Computed values

Calculations on ZnMnS2 in R3m with LDA (remark: not the ground state) yield a magnetic moment per formula unit of 4.97 μB.

With PBE, we obtain for PtNi in R-3m, no. 166 a magnetic moment of 1.02 μB per formula unit.

Calculations on FeRuP8 in P-1, no. 2 with r²SCAN yield a total magnetic moment per formula unit of 0.00 μB.

With r²SCAN+U, we obtain for Cr2MoO6 in P321, no. 150 a net magnetic moment of 6.00 μB/formula unit.

Calculations on Pd9Tl2Sb in I4mm, no. 107 with r²SCAN yield a magnetic moment per formula unit of 0.00 μB.

With r²SCAN, we obtain for Sb4Si3O12 in I-43d, no. 220 a net moment per formula unit of 0.00 μB.

Calculations on CaCdSi in F-43m, no. 216 with r²SCAN+rVV10 yield a magnetic moment of 0.00 μB per formula unit.

With r²SCAN, we obtain for V7NiO12F4 in Cm, no. 8 (remark: another spin order may be lower) a magnetic moment of 10.99 μB per formula unit.